Compound & Symmetry & Theory & Computed E$_{g}$^dir [eV] \\
\hline
Be$_{7}$GeN$_{6}$ & C222, No. 21 & DFT-r2SCAN & 3.97 \\